DFT results

[optB88-vdW] Ca3Zn2Cd2 [#71]: cell volume V (Z = 2) = 354.7 Å³
[r2SCAN+D3(BJ)] Ba2SrSnO [#123]: unit cell volume (5 atoms) = 154.2 Å³
[HSE06+D3(BJ)] HfSe2BrCl [P1]: unit cell volume (10 atoms) = 252.5 Å³
[r2SCAN] PtCu4Al2 [C2/m]: cell volume = 178.9 Å³, number of atoms in the cell = 14
[SCAN] PtSi2 [#225]: cell volume = 187.5 Å³, number of formula units Z = 4
[r2SCAN] SiO2 (silicon(IV) oxide) [#122]: conventional cell volume = 400.0 Å³, number of formula units Z = 12
[BEEF-vdW] HfNbSe2Te2 [P3m1]: unit-cell volume (6 atoms) = 165.1 Å³
[r2SCAN] In3GaNAs3 [#8]: cell volume V = 374.3 Å³, number of formula units Z = 2, volume per atom = 23.39 Å³
[HSE06] MgCdSe2 [#122]: volume of the conventional unit cell = 441.1 Å³, number of formula units Z = 4
[HSEsol] WI2Cl4 [#12]: volume of the conventional unit cell (Z = 2) = 447.7 Å³
[PBEsol] BaAl2Si2 [#164]: conventional cell volume = 118.0 Å³, number of formula units Z = 1
[PET-MAD-S 1.6 (machine-learned potential)] beta-quartz germanium oxide: volume of the unit cell = 147.6 Å³, number of atoms in the cell = 9, volume per atom = 16.40 Å³